compound	symmetry	theory	HSE06 BTE mean free path Λ_50 at 50% thermal conductivity accumulation at room temperature [nm]	proportion of heat-carrying phonon scattering due to 4-phonon interactions at room temperature (Peierls-Boltzmann equation, HSE06 hybrid functional) [%]
Mn₂O(BO₃)	P2₁/c, monoclinic	HSE06	22.3	10.2